Formula, Symmetry, Theory, Result
Zr4ZnO2, Cmcm, r²SCAN, free-carrier plasma frequency 2.90 eV; r.m.s. Fermi speed 3.55 ×10⁵ m/s; ρ·λ 22.6 ×10⁻¹⁶ Ω m²; plasma frequency along the direction where it is lowest 2.43 eV; largest principal plasma frequency 3.56 eV; electrical resistivity times electron mean free path (ρ·λ) for transport along the best axis 16.0 ×10⁻¹⁶ Ω m²
Fe4Zn3, I4/mmm, r²SCAN, mean Bader atomic volume of iron 12.1 Å³; mean Bader atomic volume of zinc 13.3 Å³
Hf2Al3Ge3, P-4m2, r²SCAN, ρ × λ (worst axis) 15.7 ×10⁻¹⁶ Ω m²
Cs2RbGdF6, Fm-3m, r²SCAN, closest Gd–F contact distance 2.21 angstrom; closest Rb–F contact distance 2.66 angstrom; closest Cs–F contact distance 3.45 angstrom